DFT results

HSE predicts that triclinic SrAg2PuCl8 (#2) has a computed least direct gap of 1.22 eV.
LDA predicts that α-InCl (P213) has a computed least direct gap of 1.76 eV.